Simulation summary

According to PBEsol, CdCN<sub>2</sub> [R-3m, rhombohedral] (remark: doubtful) has a directionally averaged linear coefficient of thermal expansion (CTE) at 300 K of 10.30 ppm/K, a linear expansion coefficient α<sub>∥c</sub> at 300 K of 4.894 ppm/K and a Grüneisen constant γ at 300 K of 1.258. At the PBEsol level, beta-HgS [F-43m, cubic] (remark: doubtful) shows a directionally averaged linear coefficient of thermal expansion (CTE) at 300 K of 2.241 ppm/K. As measured, it has a linear thermal expansion coefficient of 7.7 10⁻⁶/K (zincblende, 300 K). At the PBEsol level, fcc La (remark: doubtful) shows a directionally averaged linear coefficient of thermal expansion (CTE) at 300 K of 3.535 ppm/K and a Grüneisen constant γ at 300 K of 0.223. Experimentally, La (P63/mmc) has a linear thermal expansion coefficient of 4.9 10⁻⁶/K (273 to 373 K) and a Grüneisen parameter of 0.7. According to LDA, AlSb (at 6 GPa) (remark: doubtful) has a directionally averaged linear coefficient of thermal expansion (CTE) at 300 K of -0.118 ppm/K and a Grüneisen constant γ at 300 K of -0.020. Experiment gives AlSb (F-43m) at ambient pressure a linear thermal expansion coefficient of 4.88 10⁻⁶/K (300 K) and a Grüneisen parameter of 0.6 (high-temperature value, thermal expansion). According to PBEsol, SnPbTe<sub>2</sub> [P4/mmm, tetragonal] (remark: doubtful) has a directionally averaged linear coefficient of thermal expansion (CTE) at 300 K of 21.47 ppm/K and a Grüneisen constant γ at 300 K of 2.412. According to PBEsol, α-MgH2 [P42/mnm] (remark: doubtful) has a directionally averaged linear coefficient of thermal expansion (CTE) at 300 K of 3.926 ppm/K, an α<sub>⊥c</sub>(300 K) of 2.178 ppm/K and a Grüneisen constant γ at 300 K of 0.300. At the PBEsol level, zinc-blende ZnO (at 3 GPa) (remark: doubtful) shows a directionally averaged linear coefficient of thermal expansion (CTE) at 300 K of 1.990 ppm/K. When ZnO (P63mc) at ambient pressure is measured, the linear thermal expansion coefficient is 4 10⁻⁶/K (average coefficient). According to PBEsol, HgCdSeTe [Pmm2, orthorhombic] (remark: doubtful) has a directionally averaged linear coefficient of thermal expansion (CTE) at 300 K of 4.036 ppm/K. At the PBEsol level, BeCl2 [P3121] (remark: doubtful) shows a directionally averaged linear coefficient of thermal expansion (CTE) at 300 K of 23.14 ppm/K and a linear expansion coefficient α<sub>∥c</sub> at 300 K of 7.913 ppm/K. According to PBEsol, rock-salt YBi (remark: doubtful: the k-mesh, or the interpolation on it, may be too coarse) has a directionally averaged linear coefficient of thermal expansion (CTE) at 300 K of 11.34 ppm/K and a Grüneisen constant γ at 300 K of 1.525. At the PBEsol level, ordered Mg<sub>0.5</sub>Cd<sub>0.5</sub>Te [P-4m2, tetragonal] (remark: doubtful) shows a directionally averaged linear coefficient of thermal expansion (CTE) at 300 K of 4.649 ppm/K.